formula	symmetry	theory	result
AlNbO4	Cmmm	r2SCAN	unit cell volume (Z = 2) 123.8 Å³
MgMnPd6	I4mm	r2SCAN	unit cell volume 241.3 Å³; number of atoms in the cell 16; volume per atom 15.08 Å³
CuTlTeS3	Cmcm, no. 63	r2SCAN	unit cell volume (24 atoms) 545.0 Å³
VZrF6	P-31m, no. 162	r2SCAN+U	unit cell volume 124.2 Å³; number of atoms in the cell 8
SnNa4O3	Cc, no. 9	PBEsol	unit cell volume (Z = 4) 532.6 Å³
La2MnVO6	P21/c	HSE06	unit cell volume (Z = 2) 248.6 Å³
zinc-blende BP	F-43m	CHGNet 0.3.0 (machine-learned potential)	unit cell volume 93.64 Å³; number of atoms in the cell 8
Al2SrGe2O8	P-3, no. 147	PBEsol+D3	unit cell volume (13 atoms) 189.0 Å³
Li2V7O9	C2/m	r2SCAN	unit cell volume (36 atoms) 332.6 Å³
SmHO	F-43m, no. 216	r2SCAN	unit cell volume 160.7 Å³; number of formula units Z 4
InAlO3	R3c, no. 161	SevenNet-0 (machine-learned potential)	unit cell volume (hexagonal axes, 30 atoms) 316.8 Å³
VTiAgSe4	P2/m, no. 10	r2SCAN+rVV10	unit cell volume (7 atoms) 148.6 Å³